DFT results

MnSn2 [I4/mcm, no. 140] was studied in r2SCAN with spin-orbit coupling in second variation, where its orbital moment of the most magnetic atom in r2SCAN equals 0.018 μB.